Q: What does DFT (r2SCAN) give for MoP2 [C2/m, #12]?
A: The minimum distance from P to its nearest neighbors is 2.198 angstrom and the d_max from P to its first coordination shell is 2.735 angstrom.